Computed values

formula; symmetry; system; functional; remark; result
Ag2Ti4O9; C2/m; Al on Ti's site, site 4i at 0.3 0 0.61; r2SCAN with HSE06 band edges; further charges may be stable; "zero phonon line (electron capture at charge 0) 2.39 eV; relaxation energy (electron capture at charge 0) 0.68 eV; mean phonon energy (electron capture at charge 0) 64 meV; lower bound on the Huang Rhys factor (electron capture at charge 0) 10.6; classical barrier to nonradiative capture (electron capture at charge 0) 1.08 eV; emission peak if radiative (electron capture at charge 0) 1.71 eV"
thallium indium bromide TlIn2Br4; C2/m; -; r2SCAN+rVV10; -; "electrons per atom (filled shells, Br 4p) 5.3; band centre from the valence band top (filled shells, Br 4p) -2.58 eV"